Computed values

C10H10N5O6V (P-1) by r²SCAN+rVV10 → nearest neighbours (N–H) 1.03 Å, nearest neighbours (C–H) 1.08 Å, nearest neighbours (C–O) 1.22 Å, nearest neighbours (C–N) 1.32 Å, nearest neighbours (V–O) 1.62 Å
Ga6SnZn3 (Cmc21, orthorhombic) by r²SCAN → nearest neighbours (Zn–Ga) 2.59 Å, nearest neighbours (Ga–Ga) 2.65 Å, nearest neighbours (Ga–Sn) 2.80 Å
Li2SrZnF6 (R3) by r²SCAN → nearest neighbours (Li–F) 1.89 Å, nearest neighbours (Zn–F) 2.02 Å, nearest neighbours (Sr–F) 2.37 Å
CoNi2Rh (I-4m2, tetragonal) by r²SCAN → nearest neighbours (Co–Ni) 2.53 Å, nearest neighbours (Co–Rh) 2.53 Å, nearest neighbours (Ni–Ni) 2.53 Å
AlGaRb2S4 (Fddd, orthorhombic) by r²SCAN+rVV10 → nearest neighbours (Al–S) 2.25 Å, nearest neighbours (Ga–S) 2.28 Å, nearest neighbours (Rb–S) 3.50 Å
Ca2CoO6Zr (P21/c, monoclinic) by r²SCAN+U → nearest neighbours (Co–O) 1.88 Å, nearest neighbours (Zr–O) 2.07 Å, nearest neighbours (Ca–O) 2.35 Å
Br3IU (C2/m, monoclinic) by r²SCAN+rVV10 → nearest neighbours (U–Br) 2.65 Å, nearest neighbours (U–I) 3.03 Å
CuF4KRb (Cmcm, orthorhombic) by r²SCAN+U → nearest neighbours (Cu–F) 1.90 Å, nearest neighbours (Rb–F) 2.72 Å, nearest neighbours (K–F) 2.74 Å